Computed values

Ba2Pd5Ge3 (Ibam) / r2SCAN / resistivity times mean free path along worst axis: 28.9 ×10⁻¹⁶ Ω m²